HSE06 predicts that a random alloy of PtSe1.257S0.743 (P-3m1) has a calculated energy gap of 0.52 eV.

r²SCAN predicts that TaCr2C2As (P63/mmc) has a calculated energy gap of 0.00 eV.

HSE06 gives triclinic Sr$_2$B$_6$O$_{11}$ (P-1) a calculated energy gap of 6.71 eV.

HSE06 predicts that C3H9SBr (P21/m) has a calculated energy gap of 5.48 eV.

HSE06 predicts that monoclinic In$_2$MoO$_5$ (P2$_1$/c) has a calculated energy gap of 0.50 eV.

Experiment gives Ga2Se3 (Cc) a band gap of 1.96 eV (β, 300 K, indirect, electroabsorption). r²SCAN0 gives β-Ga2Se3 (Cc) (on the r2SCAN structure) a calculated energy gap of 3.03 eV.

r²SCAN gives monoclinic Gd$_2$RuO$_5$ (P2$_1$/c) a calculated energy gap of 0.00 eV.

HSE06 gives CsKZn2P2 (P-3m1) a calculated energy gap of 1.32 eV.